Simulation summary

Q: What does revPBE give for BaHgO₂ (R3̄m) (-1% biaxial strain in the (0001) plane)?
A: The theoretical direct band gap is 2.937 eV.

Q: What does DFT-PBE give for α-calcium dihydride?
A: The lowest zone-centre optic mode frequency (negative when imaginary) is 118.3 1/cm, the orientationally averaged electronic relative permittivity ε_r,∞ is 4.452 and the directionally averaged long-wavelength refractive index is 2.110.

Task: estimate the DFT-PBEsol result for niobium monoarsenide (P6₃/mmc).
Answer: elastic stiffness constant C13 150.6 GPa, elastic stiffness constant C33 256.0 GPa, elastic stiffness constant C44 105.6 GPa, Poisson's ratio (Hill) 0.329, longitudinal acoustic velocity (polycrystalline average) 5.555 km/s and speed of sound (shear waves, polycrystal) 2.807 km/s

Q: What does DFT-PBE give for TaHf₂C₃ (P3̄m1)?
A: The volume is 12.1 Å³/atom.

Q: What does vdW-DF give for dhcp lanthanum metal (P6₃/mmc)?
A: The electronic density of states near the Fermi level (within about 0.2 eV) is 1.680 states/eV per atom.

Task: estimate the DFT-HSE06 result for Cr(SO4)F (P4/n).
Answer: lowering of the HSE06 energy gap when all spins are set parallel 0.76 eV and E_g (HSE06, FM) 3.63 eV

Task: estimate the r2SCAN+D3(BJ) result for a two-dimensional (2D) nanosheet of bismuth trisulfide (two layers, parallel, S over S).
Answer: interlayer binding energy of the bilayer 0.173 J m-2

Task: estimate the DFT-PBEsol result for Zr₃InN₄ (Pm3̄m) (remark: doubtful).
Answer: electronic density of states near the Fermi level (within about 0.4 eV) 0.295 states/eV per atom

Task: estimate the DFT-r2SCAN result for Ti₂RuAl (P4/mmm) (on the lattice of Ti2RuCu).
Answer: bulk modulus B 204 GPa

Q: What does DFT-HSE06 give for NaAlS₂ (Pna2₁)?
A: The theoretical direct gap E_g^dir is 4.91 eV.

Task: estimate the r2SCAN+rVV10 result for ZnP₂S₃ (P1̄).
Answer: density ρ 2.87 g/cm^3, energy above the convex hull of competing phases 27 meV per atom and cohesive energy 3.42 eV/atom

Task: estimate the DFT-r2SCAN result for U2Co2Sn (P4/mbm).
Answer: largest atomic magnetic moment 1.85 μ_B, net magnetization 0.37 T and abs((N_↑ − N_↓)/(N_↑ + N_↓)) at E_F 26 %

Task: estimate the DFT-PBE result for HfNb₂O₇ (R3̄m).
Answer: density ρ 3.46 g/cm^3, energy above the convex hull of competing phases 9 meV per atom and cohesive energy 7.12 eV/atom

Task: estimate the MEAM (force field) result for rock-salt NbC (Fm-3m) (+1.6% biaxial strain in the (001) plane).
Answer: E_strain 10.38 meV per atom and average in-plane stress (tensile positive) 8.474 GPa

Q: What does HSE06+D3 give for UTeO6 (R-3)?
A: The volume is 13.8 Å³/atom.

Q: What does r2SCAN+U give for orthorhombic Cr2Mo3O12 (Pbcn)?
A: The total magnetic moment per atom is 0.00 μB/atom.

Q: What does DFT-PBE give for nickel(II) tungstate (P4₂/m)?
A: The density ρ is 3.66 g/cm^3, the energy above the convex hull of competing phases is 111 meV per atom and the cohesive energy is 5.89 eV/atom.

Q: What does DFT-r2SCAN give for TiNbO₂ (P4mm)?
A: The theoretical bandgap is 0.00 eV.

Q: What does rev-vdW-DF2 give for CsSr₃PtI₅ (Pmmm) (remark: the crystal is unstable)?
A: The reaction energy for release of solid iodine is 0.22 eV per I atom.

Task: estimate the r2SCAN+rVV10 result for KAs (P2₁2₁2₁).
Answer: bulk modulus B 20 GPa

Q: What does DFT-PBEsol give for CdZnSe2 (P-4m2) (-3% uniaxial strain along [001])?
A: The θ_D^el is 217.8 K.

Q: What does DFT-PBE give for K3As5O9 (P31m) (remark: doubtful)?
A: The hole eff. mass (directional harmonic avg.) is 2.143 m_e.

Q: What does SevenNet-0 (machine-learned potential) give for β-MgPd₃?
A: The E_f is -0.49 eV/atom.

Q: What does r2SCAN+U give for CoB2O4 (I-4)?
A: The density ρ is 4.09 g/cm^3 and the energy above the convex hull of competing phases is 49 meV per atom.

Task: estimate the PET-OMAD-S (machine-learned potential) result for W₄Ti (R3̄m).
Answer: polycrystalline shear modulus in the Voigt-Reuss-Hill approximation 92.84 GPa, modulus of elasticity (Hill average) 247.8 GPa, elastic stiffness constant C11 373.7 GPa, elastic stiffness constant C12 191.2 GPa, elastic stiffness constant C13 185.3 GPa and elastic stiffness constant C33 377.5 GPa

Q: What does PET-OMAD-S (machine-learned potential) give for ferroelectric LN (R3c)?
A: The polycrystalline shear modulus in the Voigt-Reuss-Hill approximation is 68.30 GPa, the modulus of elasticity (Hill average) is 169.8 GPa, the elastic stiffness constant C11 is 199.9 GPa, the elastic stiffness constant C12 is 48.20 GPa, the elastic stiffness constant C13 is 68.80 GPa and the elastic stiffness constant C33 is 224.9 GPa.
As measured, LiNbO3 (R3c) has a shear modulus of 66.2 GPa (trigonal, single crystal, 293 K, Hill average of single-crystal constants, adiabatic, resonance), a Young's modulus of 170 GPa, a C11 of 203 GPa (trigonal, 298 K), a C12 of 54.72 GPa (single crystal, 299 K), a C13 of 75 GPa (trigonal, single crystal, 293 K, ultrasonic) and a C33 of 245 GPa (single crystal, constant field).

Q: What does r2SCAN+rVV10 give for potassium trichlorocadmate (Pnma)?
A: The volume is 25.1 Å³/atom.

Q: What does DFT-r2SCAN give for TiCd (P4/nmm) (+3% biaxial strain in the (001) plane, other dimensions held) (remark: doubtful)?
A: The E_strain is 21.10 meV per atom.

Q: What does DFT-r2SCAN give for BaLaCu₂O₆ (P4/mmm)?
A: The E_f is -1.90 eV/atom.

Q: What does VASP (PBEsol with hybrid band edges) give for ZnTe with 20% CdTe, doped with 10^17 cm⁻³ Li, grown at 750 °C with anion share 1?
A: The log₁₀(p/cm⁻³) is 17.17, the acceptor ionisation energy is 0.0457 eV and the supersaturation (μ − μ_sat) is -0.761 eV.

Task: estimate the DFT-r2SCAN result for RbHg₂ (Imma).
Answer: density ρ 7.75 g/cm^3, cohesive energy 0.85 eV/atom and D(E_F) 0.54 per eV per atom
Experiment gives it a density of 8.06 g/cm³ (KHg2 type).

Task: estimate the r2SCAN+D4 result for AuAlS₂ (R3̄m).
Answer: volume 19.1 Å³/atom